Simulation summary

Within r2SCAN meta-GGA, Zn4In (Cmcm) is found to have a mean atoms-in-molecules (AIM) charge on Zn of -0.03 e and a mean atoms-in-molecules (AIM) charge on In of 0.14 e.